{"compound": "CaIn₂As₂", "space_group": "R3̄m", "method": "r2SCAN+rVV10", "mean phonon frequency [cm-1]": 139, "Debye temperature of the mean phonon frequency [K]": 266, "widest phonon gap [cm-1]": 0, "zero point energy [meV/atom]": 25.8, "isochoric specific heat at 298 K [J/(g K)]": 0.285}
{"compound": "glaserite-type Cs₃NaMo₂O₈", "method": "r2SCAN meta-GGA", "mean phonon frequency (Cs) [cm-1]": 65, "mean phonon frequency (Na) [cm-1]": 138, "mean phonon frequency (Mo) [cm-1]": 285, "mean phonon frequency (O) [cm-1]": 396}
{"compound": "Sr₂Ca₂SbAsO", "space_group": "I4mm", "method": "r2SCAN+rVV10", "mean phonon frequency (Sr) [cm-1]": 107, "mean phonon frequency (Ca) [cm-1]": 199, "mean phonon frequency (Sb) [cm-1]": 108, "mean phonon frequency (As) [cm-1]": 124, "mean phonon frequency (O) [cm-1]": 323}
{"compound": "barite (barium sulfate)", "method": "r2SCAN meta-GGA", "mean phonon frequency (Ba) [cm-1]": 93, "mean phonon frequency (S) [cm-1]": 680, "mean phonon frequency (O) [cm-1]": 492}
{"compound": "SrRuF₆", "space_group": "C2", "method": "r2SCAN meta-GGA", "mean phonon frequency (Sr) [cm-1]": 134, "mean phonon frequency (Ru) [cm-1]": 272, "mean phonon frequency (F) [cm-1]": 293}
{"compound": "Zr2NiP2", "space_group": "P63/mmc", "method": "r2SCAN meta-GGA", "mean phonon frequency (Zr) [cm-1]": 164, "mean phonon frequency (Ni) [cm-1]": 217, "mean phonon frequency (P) [cm-1]": 334}
{"compound": "BaAlGe", "space_group": "P6̄m2", "method": "r2SCAN meta-GGA", "mean phonon frequency (Ba) [cm-1]": 82, "mean phonon frequency (Al) [cm-1]": 221, "mean phonon frequency (Ge) [cm-1]": 133}
{"compound": "potassium diselenide", "space_group": "P6̄2m", "method": "r2SCAN+rVV10", "mean phonon frequency (K) [cm-1]": 116, "mean phonon frequency (Se) [cm-1]": 108}
{"compound": "Sr₂Cu₂CoO₂Se₂", "space_group": "I4/mmm", "method": "r2SCAN meta-GGA", "mean phonon frequency (Sr) [cm-1]": 134, "mean phonon frequency (Cu) [cm-1]": 89, "mean phonon frequency (Co) [cm-1]": 184, "mean phonon frequency (O) [cm-1]": 345, "mean phonon frequency (Se) [cm-1]": 138}
{"compound": "Ba2Ti4O9F2", "space_group": "C2/m", "method": "r2SCAN meta-GGA", "mean phonon frequency (Ba) [cm-1]": 106, "mean phonon frequency (Ti) [cm-1]": 310, "mean phonon frequency (O) [cm-1]": 421, "mean phonon frequency (F) [cm-1]": 265}
{"compound": "C₅HF₄N", "space_group": "Pnma", "method": "r2SCAN+rVV10", "mean phonon frequency (C) [cm-1]": 917, "mean phonon frequency (H) [cm-1]": 1638, "mean phonon frequency (N) [cm-1]": 738, "mean phonon frequency (F) [cm-1]": 354}
{"compound": "LaNiBi", "space_group": "F4̄3m", "method": "r2SCAN meta-GGA", "mean phonon frequency (La) [cm-1]": 118, "mean phonon frequency (Ni) [cm-1]": 102, "mean phonon frequency (Bi) [cm-1]": 89}
{"compound": "α-cupric pyrophosphate", "space_group": "C2/c", "method": "r2SCAN meta-GGA", "mean phonon frequency (Cu) [cm-1]": 201, "mean phonon frequency (P) [cm-1]": 637, "mean phonon frequency (O) [cm-1]": 522}
{"compound": "Ba₄HfAs₄", "space_group": "P4₂/nmc", "method": "r2SCAN+rVV10", "mean phonon frequency (Ba) [cm-1]": 78, "mean phonon frequency (Hf) [cm-1]": 130, "mean phonon frequency (As) [cm-1]": 129}
{"compound": "KAsOF4", "space_group": "P21/c", "method": "r2SCAN meta-GGA", "mean phonon frequency (K) [cm-1]": 117, "mean phonon frequency (As) [cm-1]": 337, "mean phonon frequency (O) [cm-1]": 530, "mean phonon frequency (F) [cm-1]": 337}
{"compound": "tungsten telluride", "space_group": "P6̄m2", "method": "r2SCAN+rVV10", "mean phonon frequency (W) [cm-1]": 147, "mean phonon frequency (Te) [cm-1]": 144}
{"compound": "MnVF4", "space_group": "P21/c", "method": "r2SCAN+U", "mean phonon frequency (Mn) [cm-1]": 202, "mean phonon frequency (V) [cm-1]": 259, "mean phonon frequency (F) [cm-1]": 281}
{"compound": "Pu2(CN2)3", "space_group": "C2/m", "method": "r2SCAN meta-GGA", "mean phonon frequency (Pu) [cm-1]": 97, "mean phonon frequency (C) [cm-1]": 847, "mean phonon frequency (N) [cm-1]": 557}
{"compound": "Cs₂NaTbCl₆", "space_group": "Fm3̄m", "method": "r2SCAN+rVV10", "mean phonon frequency (Cs) [cm-1]": 46, "mean phonon frequency (Na) [cm-1]": 181, "mean phonon frequency (Tb) [cm-1]": 116, "mean phonon frequency (Cl) [cm-1]": 138}
{"compound": "Nb₂CP", "space_group": "P6₃/mmc", "method": "r2SCAN meta-GGA", "mean phonon frequency (Nb) [cm-1]": 200, "mean phonon frequency (C) [cm-1]": 556, "mean phonon frequency (P) [cm-1]": 326}
{"compound": "AlWO₄", "space_group": "C2/m", "method": "r2SCAN+U", "mean phonon frequency (Al) [cm-1]": 407, "mean phonon frequency (W) [cm-1]": 205, "mean phonon frequency (O) [cm-1]": 515}
{"compound": "Ca₂SnO₂S₂", "space_group": "C2/m", "method": "r2SCAN meta-GGA", "mean phonon frequency (Ca) [cm-1]": 198, "mean phonon frequency (Sn) [cm-1]": 163, "mean phonon frequency (O) [cm-1]": 421, "mean phonon frequency (S) [cm-1]": 206}
{"compound": "Mg₂Al₄Si₅O₁₈", "space_group": "Cccm", "method": "r2SCAN meta-GGA", "mean phonon frequency (Mg) [cm-1]": 315, "mean phonon frequency (Al) [cm-1]": 488, "mean phonon frequency (Si) [cm-1]": 608, "mean phonon frequency (O) [cm-1]": 523}
{"compound": "Hg₂GeO₄", "space_group": "Fddd", "method": "r2SCAN+rVV10", "mean phonon frequency (Hg) [cm-1]": 92, "mean phonon frequency (Ge) [cm-1]": 288, "mean phonon frequency (O) [cm-1]": 425}
{"compound": "BaCuP₂O₇", "space_group": "P1̄", "method": "r2SCAN meta-GGA", "mean phonon frequency (Ba) [cm-1]": 97, "mean phonon frequency (Cu) [cm-1]": 203, "mean phonon frequency (P) [cm-1]": 634, "mean phonon frequency (O) [cm-1]": 511}
{"compound": "Rb₂MnF₅", "space_group": "P4/mmm", "method": "r2SCAN+U", "mean phonon frequency (Rb) [cm-1]": 74, "mean phonon frequency (Mn) [cm-1]": 310, "mean phonon frequency (F) [cm-1]": 260}
{"compound": "FeCuSb", "space_group": "P4/nmm", "method": "r2SCAN meta-GGA", "mean phonon frequency (Fe) [cm-1]": 180, "mean phonon frequency (Cu) [cm-1]": 136, "mean phonon frequency (Sb) [cm-1]": 123}
{"compound": "Mg₂Rh₃O₈", "space_group": "C2/m", "method": "r2SCAN meta-GGA", "mean phonon frequency (Mg) [cm-1]": 294, "mean phonon frequency (Rh) [cm-1]": 250, "mean phonon frequency (O) [cm-1]": 450}
{"compound": "ZnMnCrS₄", "space_group": "Imma", "method": "r2SCAN meta-GGA", "mean phonon frequency (Zn) [cm-1]": 145, "mean phonon frequency (Mn) [cm-1]": 193, "mean phonon frequency (Cr) [cm-1]": 233, "mean phonon frequency (S) [cm-1]": 252}
{"compound": "Pd₃Ag₂S", "space_group": "P4₁32", "method": "r2SCAN meta-GGA", "mean phonon frequency (Pd) [cm-1]": 106, "mean phonon frequency (Ag) [cm-1]": 99, "mean phonon frequency (S) [cm-1]": 319}
{"compound": "Ca₂PtAlO₆", "space_group": "P2₁/c", "method": "r2SCAN meta-GGA", "mean phonon frequency [cm-1]": 363, "Debye temperature of the mean phonon frequency [K]": 696, "widest phonon gap [cm-1]": 80, "zero point energy [meV/atom]": 67.5, "isochoric specific heat at 298 K [J/(g K)]": 0.478}
{"compound": "Ti₄Ge₃Si", "space_group": "P2₁/m", "method": "r2SCAN meta-GGA", "mean phonon frequency (Ti) [cm-1]": 234, "mean phonon frequency (Ge) [cm-1]": 195, "mean phonon frequency (Si) [cm-1]": 325}